Calculated properties

1. Hf$_3$O$_3$N$_2$ (Cmcm), S on the N site (S$_\text{N}$): r²SCAN with HSE06 band edges (+/-) CTL above the VBM 3.43 eV, (-/2-) CTL above the VBM 4.13 eV, (2-/3-) CTL above the VBM 4.41 eV
2. C$_6$H$_3$ClN$_2$O$_4$ (P2$_1$/c): r²SCAN+rVV10 formation energy per atom -0.09 eV/atom
3. Ag2MnPuO6 (R-3): r²SCAN energy above the convex hull 101 meV atom⁻¹, cohesive energy 4.57 eV/atom, ρ 8.56 g cm⁻³, formation energy E$_f$ calculated with spin–orbit coupling (SOC) -1.682 eV/atom
4. pyrite-type MnS$_2$: r²SCAN energy above the convex hull 64 meV atom⁻¹, cohesive energy 3.76 eV/atom, ρ 3.56 g cm⁻³ [lab value: density 3.463 g/cm³ (cubic)]
5. TiV$_4$W intermetallic (F$\bar{4}$3m), +1% biaxial strain in the (001) plane: HSE calculated energy band gap 0.00 eV
6. gamma-Sr$_2$GeSe$_4$: r²SCAN and r²SCAN+rVV10 (remark: signs depend on the cell's orientation) electro-optic coefficient r$_{42}$ 3.51 pm/V, electro-optic coefficient r$_{23}$ 3.51 pm/V, electro-optic coefficient r$_{51}$ -2.85 pm/V, electro-optic coefficient r$_{13}$ -2.83 pm/V, electro-optic coefficient r$_{33}$ 2.31 pm/V
7. CaB$_2$S$_4$ (Cccm), positive charge carriers (holes): HSE06+SOC Seebeck coefficient (1e+18 cm⁻³ doping, 900 K) 696 μV K⁻¹, Seebeck coefficient (1e+19 cm⁻³ doping, 900 K) 498 μV K⁻¹, Seebeck coefficient (1e+20 cm⁻³ doping, 900 K) 303 μV K⁻¹, Seebeck coefficient (1e+21 cm⁻³ doping, 900 K) 126 μV K⁻¹
8. MgRhAg intermetallic (P3m1): r²SCAN DOS at E$_F$ 0.44 per eV per atom
9. tin sulfide SnS$_2$ (P2$_1$/c): a photodiode's simulation (drift-diffusion, with HSE06's gap and AMSET on r²SCAN's bands) photodiode 3 dB bandwidth 2.14 GHz, bandwidth-efficiency product 2.14 GHz, saturation current density J$_{sat}$ 108.4 A/cm², quantum efficiency at a wavelength of 355 nm 100 %
10. Al3BO6 (Pnma): r²SCAN high-frequency dielectric constant ε$_∞$ (r2SCAN) 3.00
11. NaCdF4 (P21/c): r²SCAN Cd magnetic moment 0.24 μB
12. WMnCo$_2$ intermetallic (Fm$\bar{3}$m): r²SCAN magnetization M 1.67 μ_B/atom
13. strontium gallium tantalum oxide Sr$_2$GaTaO$_6$ (Fm$\bar{3}$m), neutral vacant Sr site (Va$_\text{Sr}$), 40-atom cell, from the pure elements: vdW-DF2 (remark: doubtful: it includes the strain energy of another functional's geometry) defect formation energy 8.52 eV
14. a-O-Te (33.3 at.% Te, balance O), S on the O site (S$_\text{O}$), mean over sites: HSE (remark: this method failed its lab check; a learned potential made the glass) (2+/0) CTL above the VBM 1.45 eV, (2+/0) CTL below the CBM 2.47 eV
15. Mg$_3$In$_3$Ga$_2$ intermetallic (C2/m): r²SCAN Re(ε) at 633 nm -39, imaginary part of the dielectric function at 633 nm 19
16. Fm-3m Xe(100) on F-43m InSb(100): r²SCAN+rVV10 with HSE06 band edges valence band offset ΔE$_v$ (positive if lower in InSb) -3.73 eV, conduction band offset ΔE$_c$ (positive if lower in InSb) 3.15 eV
17. Rb$_4$CdV$_5$O$_{15}$Cl (P4): r²SCAN square of the largest thickness-shear coupling factor k 10.4 %, highest transverse thin-film piezoelectric coefficient e$_{31}$,f 0.51 C/m2, highest figure of merit for piezoelectric energy harvesting 3.8 GPa
18. calcium lanthanum selenide Ca$_3$LaSe$_4$ (I4/mmm): r²SCAN+rVV10 V/N 26.4 Å3/atom
19. CrPt$_5$ intermetallic (Cmmm): r²SCAN+rVV10 magnetization M 0.00 μ_B/atom
20. scandium lead boride Sc$_3$PbB (Pm$\bar{3}$m): r²SCAN+rVV10 formation energy per atom -0.64 eV/atom
21. YSb3S6 (P21/m): r²SCAN+rVV10 shifted to the HSE06 gap RI at 589 nm (vibration direction 31° from a) 3.22, RI at 589 nm (along b) 3.52, principal index of refraction at λ = 589 nm with vibration direction 40° from c 3.63
22. AgPS (Pnma), Br on the S site (Br$_\text{S}$): r²SCAN with HSE06 band edges ZPL position for electron capture by a center of charge +1 0.48 eV, classical NMP barrier (e⁻ capture, initial charge state +1) 0.00 eV
23. zircon-type HfSiO$_4$(110)/orthorhombic Al$_4$CO$_4$(010) junction: r²SCAN+rVV10 W$_{sep}$ 1.13 J/m², minimum distance across the interface d$_{min}$ 1.86 Å, interfacial dipole shift 0.757 eV
24. La$_2$Ag$_2$O$_2$TeSe (P4mm), Sr on the Ag site (Sr$_\text{Ag}$): r²SCAN with HSE06 band edges (remark: further charges may be stable) (+/-) CTL above the VBM 1.82 eV, (+/-) CTL below the CBM 0.23 eV